Sc2Hf2Zr5 (C2/m) | DFT (r2SCAN) | unscreened plasma energy of free electrons 3.70 eV | least unscreened plasma energy over polarisations 3.07 eV | lowest plasmon 15.84 eV | plasmonic quality −ε1/ε2 at 633 nm 0.38 | sunlight absorbed by an opaque piece 37 % | daylight through a 10 nm film 29 %